Computed values

| Formula | Symmetry | Method | Density of states at the Fermi energy [per eV per atom] |
|---|---|---|---|
| Pt2ZrMg | Fm-3m, cubic | r2SCAN meta-GGA | 0.50 |
| GaTi4SiN2 | P-6m2, hexagonal | r2SCAN meta-GGA | 0.47 |
| Ba6BiSe2At3 | C2/m | r2SCAN+rVV10 | 0.44 |
| Pt3NiV2 | Pmm2, orthorhombic | r2SCAN meta-GGA | 0.63 |